First-principles data

| formula | symmetry | system | method | remark | magnetic moment per atom [Bohr magnetons per atom] | experiment |
|---|---|---|---|---|---|---|
| MAX-phase Cr2GaN | - | - | r²SCAN | - | 1.21 | - |
| Mn5Pt6Sb5 | I-4 | - | r²SCAN | - | 1.39 | - |
| RbHgBeF6 | C2 | - | r²SCAN | - | 0.00 | - |
| Ti3Tl | I4/mmm | - | r²SCAN | - | 0.00 | - |
| Tl2Cu3RhF12 | C2/m | - | r²SCAN | - | 0.11 | - |
| MnFe3 | Pm-3m | - | LDA+SOC | doubtful | 0.66 | - |
| Fe6SiGe | Pm-3 | 1 + 1 superlattice | LDA | - | 1.41 | - |
| 1T-VTe2 | P-3m1 | spins alternating (10-10) planes | MS-PBEl | - | 0.00 | - |
| RbCoNiAl9 | P-6m2 | - | r²SCAN | - | 0.00 | - |
| CoAs2O6 | P-31m | - | LDA | not the ground state | 0.33 | - |
| Ag2(ClO4)(SCN) | C2/c | - | HSE | - | 0.00 | - |
| TiCoSn | F-43m | - | LAK | - | 0.01 | saturation moment per atom = 0.119 μB (C1_b half-Heusler) |
| Rh2Ti2V2N3 | P-3m1 | - | r²SCAN | the magnetic order is undecided | 0.00 | - |
| Na2CrH2F8 | C2/m | - | r2SCAN+U | - | 0.15 | - |
| Pu2Pt2In | P4/mbm | - | PBEsol+SOC | not the ground state | 1.83 | - |
| Zr3C2N | P-3m1 | - | LDA | - | 0.00 | - |
| MnNiSe2O8 | P-3m1 | - | rev-vdW-DF2+U+SOC | not the ground state | 0.58 | - |
| Y2Bi4O8Te | I4/mmm | - | r2SCAN+rVV10 | - | 0.00 | - |
| VOCl | Pmmn | - | HSE | in its own antiferromagnetic order | 0.00 | - |
| ordered Sn0.9375Si0.0625S2 | R-3m | - | r2SCANh | - | 0.00 | - |
| Mg2Sc2MnS6 | - | (110) film, about 10 Å thick (on the ordered crystal's own axes), with Te for the outermost S | BLYP | - | 0.45 | - |
| W7S22 | P1 | - | r2SCAN+rVV10 | - | 0.00 | - |
| FrCrP2S7 | C2 | - | r2SCAN+rVV10 | - | 0.00 | - |
| VCrB2 | P21/m | - | r²SCAN | - | 0.00 | - |